{"formula": "CaMgInGa", "sg": "F4̄3m", "xc": "DFT (r2SCAN)", "real permittivity ε′ at 633 nm": -19, "ε″(633 nm)": 8.1}
{"formula": "Cu₂ZnGa", "sg": "Fm3̄m", "xc": "DFT (r2SCAN)", "real permittivity ε′ at 633 nm": -3.9, "ε″(633 nm)": 29}